DFT results

Calculations on a phosphorus-on-sulfur substitution (P$_{S}$) in AgLiSiS$_{3}$ (space group P2$_{1}$/c) with the study of a defect (r²SCAN+rVV10, against HSE06's band edges, with one trapped carrier's self-interaction removed) yield an acceptor-related emission peak energy of 2.10 eV and a defect formation energy at mid-gap under the most favorable growth conditions of 1.03 eV.